Calculated properties

a learned potential, quasi-harmonic to first order, on a structure that the potential relaxed and DFT didn't predicts that ZrHf₂O₆ [P4₂/mnm] has a thermal expansion along c at 300 K by a learned potential of 4.9 10⁻⁶/K.